Q: What does HSE06, with r2SCAN's spin-orbit correction give for Cd5Te4S [R3m]?
A: The calculated absorber band gap in the cell is 0.93 eV.